Computed values

| compound | symmetry | theory | result |
|---|---|---|---|
| Zn2MgO3 | Cm, monoclinic | rigid-ion Morse (force field) | unit cell volume (Z = 4) 282.5 Å³ |
| NbSc2LiN4 | Fmm2, orthorhombic | r²SCAN | unit cell volume (Z = 4) 349.8 Å³ |
| Zr5Ge3 | P6_3/mcm, hexagonal | GGA-PBEsol | unit cell volume 309.1 Å³; number of formula units Z 2 |
| TaMg2N3 | C2/m, monoclinic | r²SCAN | unit cell volume 249.4 Å³; number of formula units Z 4 |
| V2TaNbSi4 | Pmmm, orthorhombic | PET-MAD-S 1.6 (machine-learned potential) | unit cell volume 114.5 Å³; number of formula units Z 1 |
| YCuAg | C2/m | MACE-MPA-0 (machine-learned potential) | unit cell volume 242.9 Å³; number of atoms in the cell 12 |
| Tl2CdGeS4 | I-42m | PET-MAD-S 1.6 (machine-learned potential) | unit cell volume 402.7 Å³; number of formula units Z 2 |
| Ga2PbO4 | Pnma, orthorhombic | GGA-PBEsol | unit cell volume (28 atoms) 386.7 Å³; volume per atom 13.81 Å³ |
| ordered Si0.25Ge0.75SSe | P1, triclinic | r²SCAN+D3(BJ) | unit cell volume (12 atoms) 309.6 Å³ |
| Rh6Sm2BC | Fm-3m, cubic | LDA+U | unit cell volume 570.9 Å³; number of formula units Z 4; volume per atom 14.27 Å³ |
| C9H8INO2S | P-1, triclinic | r²SCAN+D3(BJ) | unit cell volume (Z = 2) 525.4 Å³ |
| Co3Ga4 | C2/m | MACE-MPA-0 (machine-learned potential) | unit cell volume 185.5 Å³; number of atoms in the cell 14 |
| AgAuSc2 | P4/mmm, tetragonal | r²SCAN | unit cell volume 78.49 Å³; number of formula units Z 1 |
| FeS2C2N2 | C2/m, monoclinic | r²SCAN+rVV10 | unit cell volume (Z = 2) 199.5 Å³ |
| Ta2ScN3 | P6_3/mmc, hexagonal | r²SCAN | unit cell volume (12 atoms) 128.6 Å³ |
| CdNi6Nb | P4/mmm, tetragonal | PET-OMat-S (machine-learned potential) | unit cell volume 101.0 Å³; number of formula units Z 1 |
| ordered PbZr0.5Hf0.5Se3 | Cm, monoclinic | GGA-PBE | unit cell volume (20 atoms) 678.6 Å³ |
| Ga4HgAs4S | I-4, tetragonal | r²SCAN+rVV10 | unit cell volume 460.8 Å³; number of atoms in the cell 20 |
| SnAlTe3 | P-31m, trigonal | r²SCAN+rVV10 | unit cell volume (10 atoms) 322.7 Å³ |
| ZnNiO2 | R-3m, rhombohedral | rev-vdW-DF2 | unit cell volume (hexagonal axes) 277.7 Å³; number of atoms in the cell 24 |
| BiCsTe2 | R-3m, rhombohedral | r²SCAN | unit cell volume (hexagonal axes, Z = 3) 498.2 Å³; volume per atom 41.52 Å³ |
| L12 AlFe3 | - | HSE | unit cell volume 51.61 Å³; number of formula units Z 1 |
| Mn4LaKAs4 | P4/mmm, tetragonal | r²SCAN | unit cell volume (10 atoms) 220.7 Å³ |
| HeFe2F6 | Fm-3m | HSE | unit cell volume 459.7 Å³; number of atoms in the cell 36 |
| RuPdGe | P6_3/mmc, hexagonal | vdW-DF3-opt1 | unit cell volume (Z = 2) 85.01 Å³; volume per atom 14.17 Å³ |
| MnLaSi3 | Fmm2, orthorhombic | mBEEF | unit cell volume (20 atoms) 341.1 Å³ |
| HfZnAs2 | R-3m, rhombohedral | BEEF-vdW | unit cell volume (hexagonal axes, Z = 3) 244.4 Å³ |
| VBiPbO5 | C2/m, monoclinic | r²SCAN | unit cell volume (Z = 4) 487.7 Å³; volume per atom 15.24 Å³ |
| Al4NAs3 | Pmm2, orthorhombic | GGA-PBEsol | unit cell volume 151.3 Å³; number of atoms in the cell 8 |
| Bi2OSe2 | P2_1/c, monoclinic | r²SCAN+rVV10 | unit cell volume 470.4 Å³; number of atoms in the cell 20 |
| Na4CrF7 | F-43m | PBE+U | unit cell volume (48 atoms) 828.5 Å³ |
| Ta2Hf2Sr2O11 | P2_1/m, monoclinic | HSE | unit cell volume 429.8 Å³; number of formula units Z 2 |